## monoclinic HfO2 in P2_1/c, No. 14, In on the Hf site adjacent to Lu on the Hf site
HSE06 results
remark: the host may rearrange around In_Hf–Lu_Hf(0)
metastable transition level above valence band (0/-1): 1.68 eV
metastable transition level below conduction band (0/-1): 4.01 eV

## ordered Hf0.5Zr0.5O2 in Pc, No. 7, La on the Zr site adjacent to Mg on the Hf site, an ordered alloy
r2SCAN results
remark: the host may rearrange around La_Zr–Mg_Hf(-1)
metastable transition level above valence band (-1/-2): 0.93 eV

## beta-Ga2O3 in C2/m, C on O's site next to Mg on Ga's site
HSE06 results
remark: the host may rearrange around C_O–Mg_Ga(+3)
metastable transition level above valence band (+4/+3): 1.89 eV
metastable transition level below conduction band (+4/+3): 2.29 eV